[r2SCAN+rVV10] Sr5Bi2O2 in P4/mmm (remark: without LO-TO splitting): highest phonon wavenumber at q = 0 (without LO–TO splitting) = 398 1/cm
[MACE-MPA-0 (machine-learned potential)] rhombohedral Rh4PdSi2 in R-3m (remark: without LO-TO splitting): highest phonon wavenumber at q = 0 (without LO–TO splitting) = 307 1/cm
[DFT (r2SCAN)] tetragonal Zr2AgCd in P4/mmm, at the lattice parameters of Zr2AgZn (remark: without LO-TO splitting): highest phonon wavenumber at q = 0 (without LO–TO splitting) = 197 1/cm
[r2SCAN+U] monoclinic AgW(PO4)2 in C2/m (remark: without LO-TO splitting): highest phonon wavenumber at q = 0 (without LO–TO splitting) = 1264 1/cm